Computed values

Ba16Co15RhO48 in P-1, triclinic was studied in r2SCAN+U (remark: the magnetic order is undecided), where its largest local moment equals 0.94 Bohr magnetons, its J_s equals 0.02 T and its lowest energy among non-FM spin configurations, referenced to FM equals -2 meV per magnetic atom. CoBe4Si in F-43m, cubic (spin-orbit: if heavy) was studied in DFT (r2SCAN), where its ω_log (r2SCAN, with any SOC correction) equals 34.5 meV, its intrinsic London penetration depth from r²SCAN, with any correction for spin-orbit coupling equals 48 nm, its r2SCAN superconducting coherence length in the clean limit, including any spin-orbit correction equals 4717 nm and its λ_ep⟨(ħω)²⟩ in r²SCAN, including any correction for spin–orbit coupling equals 721 meV². Within DFT (r2SCAN), MoAl5 in P6322, hexagonal (evaluated at temperature T = 600 K) (remark: metallic, and in good metals electrons carry most of the heat; by r2SCAN, their part is 62 W/(m K) at 300 K; the lattice part leaves out scattering by electrons, so may be too high) is found to have a lattice thermal conductivity (k_L) of 6.0 W/(m·K), a lattice contribution to thermal conductivity in the isotopically pure limit of 6.0 W/(m·K), a lattice contribution to the thermal conductivity with 100 nm grains of 4.8 W/(m·K), a phonon thermal diffusivity of 2.3 mm²/s, a constant-volume heat capacity of 2.64 MJ/(m³ K) and a heat-capacity-weighted anharmonic linewidth-to-frequency ratio in percent of 1.7. Within evGW0@r2SCAN, ScGaN2 in R-3m, rhombohedral (+0.8% [11-20] uniaxial strain) is found to have a theoretical E_g of 2.8 eV.